1. tetragonal CHN in I4mm: r²SCAN+D4 unit cell volume (6 atoms) 76.12 Å³
2. Hf2Pt2S3Se5 in Pm: rev-vdW-DF2 unit cell volume 265.2 Å³, number of formula units Z 1, volume per atom 22.10 Å³
3. Ni2BiTe in P-6m2: DFT (PBEsol) unit cell volume 73.00 Å³, number of atoms in the cell 4, volume per atom 18.25 Å³
4. SnZnSeTe in P63mc: r²SCAN+rVV10 unit cell volume 237.8 Å³, number of atoms in the cell 8
5. bcc Ba: PET-OMAD-S (machine-learned potential) volume of the conventional unit cell (2 atoms) 116.6 Å³
6. Po2Te3 in R-3m: DFT (PBEsol) volume of the conventional unit cell (hexagonal axes, Z = 3) 494.5 Å³
7. YSc2InN4 in P2/m: r²SCAN+D3(BJ) unit cell volume (Z = 1) 99.01 Å³
8. VF3 in Pnma: DFT (PBEsol) volume of the unit cell (Z = 4) 208.9 Å³
9. Er2CCl2 in P-3m1: HSE06+D3(BJ) unit cell volume 102.4 Å³, number of atoms in the cell 5
10. Ge4Sn2Te3Se3 in C2/m: PET-OMat-S (machine-learned potential) conventional cell volume 657.7 Å³, number of atoms in the cell 24
11. V8Al in Immm: DFT (PBEsol) (remark: doubtful: it relaxed to a cell whose proportions differ from the given one's by over 8%) unit-cell volume 240.1 Å³, number of atoms in the cell 18
12. Ir2CuNi in I-4m2: r²SCAN+rVV10 volume of the unit cell (8 atoms) 100.3 Å³
13. ScB3As4 in P-4m2: PET-MAD-S 1.6 (machine-learned potential) volume of the conventional unit cell (Z = 1) 130.2 Å³
14. NiPS3 in C2/m: HSEsol volume of the conventional unit cell 380.6 Å³, number of atoms in the cell 20, volume per atom 19.03 Å³
15. calcite-type FeBO3 in R-3c: r2SCAN meta-GGA unit cell volume (hexagonal axes, Z = 6) 268.2 Å³
16. LuTaO4 in Cmc21: r2SCAN meta-GGA conventional cell volume (24 atoms) 313.3 Å³, volume per atom 13.06 Å³
17. Ni3SiH in Pm-3m: r2SCAN meta-GGA cell volume (5 atoms) 44.10 Å³, volume per atom 8.820 Å³
18. cubic perovskite CdTiO3 in Pm-3m: DFT (PBEsol) cell volume V 56.64 Å³, number of atoms in the cell 5
19. Sn4Se3S in Cm: rVV10 unit cell volume 445.8 Å³, number of atoms in the cell 16
20. Ru2CoAgAl6 in Amm2: PET-OMAD-S (machine-learned potential) cell volume (Z = 2) 273.1 Å³
21. Ti3Pd4 in I4/mmm: r2SCAN meta-GGA unit cell volume (14 atoms) 217.3 Å³
22. Fe12Ni8B6Sn3 in Fm-3m: DFT (PBE) cell volume 1239 Å³, number of formula units Z 4, volume per atom 10.68 Å³
23. CuTa3O8 in Pmma: r²SCANh volume of the unit cell 580.8 Å³, number of atoms in the cell 48
24. NbAu2 in P6/mmm: PET-MAD-S 1.6 (machine-learned potential) volume of the unit cell (Z = 1) 51.77 Å³